Calculated properties

## Pt3Te5Se in R3
r2SCAN+D3(BJ) results
unit cell volume (hexagonal axes, 27 atoms): 652.9 Å³
volume per atom: 24.18 Å³

## LaNiPdZn in R3m
r2SCAN results
cell volume V (hexagonal axes): 231.5 Å³
number of atoms in the cell: 12

## CsSi8H in P21/m
r2SCAN results
unit cell volume: 858.8 Å³
number of atoms in the cell: 40

## Pt8Cu in I4/mmm
GFN1-xTB (tight binding) results
unit cell volume (18 atoms): 303.0 Å³
volume per atom: 16.83 Å³

## Sm2Ta2O7Cl2 in C2/m
r2SCAN results
cell volume V (26 atoms): 375.4 Å³

## Tl2ZnSiTe4 in I-42m
r2SCAN results
cell volume V: 501.6 Å³
number of formula units Z: 2

## Hf3GeO8 in C2/m
PBE results
volume of the unit cell: 290.1 Å³
number of formula units Z: 2

## La5Sn3 in I4/mcm
PBE results
unit-cell volume (32 atoms): 1046 Å³
volume per atom: 32.69 Å³

## Cd3SSe2 in Cm
PBEsol results
unit-cell volume (Z = 4): 649.4 Å³

## cubic Laves phase SrPd2 in Fd-3m
LDA results
unit-cell volume: 454.8 Å³
number of atoms in the cell: 24

## KRb3Sr4As4 in I4mm
HSE06 results
conventional cell volume: 947.8 Å³
number of atoms in the cell: 24

## La2Y68Hf3Mo11O144 in P-1
r2SCAN results
unit-cell volume (Z = 1): 3083 Å³

## Sr2PtPd3Al4 in P-4m2
PBEsol results
volume of the unit cell (10 atoms): 196.0 Å³

## Sn3ZnO4 in Pmm2
MACE-MPA-0+D3(BJ) (machine-learned potential) results
cell volume V (Z = 1): 143.9 Å³

## WSi2 in Fm-3m
SevenNet-0 (machine-learned potential) results
cell volume V: 202.9 Å³
number of formula units Z: 4
volume per atom: 16.91 Å³

## LiBiCdF6 in P-31c
r2SCAN results
conventional cell volume: 254.0 Å³
number of formula units Z: 2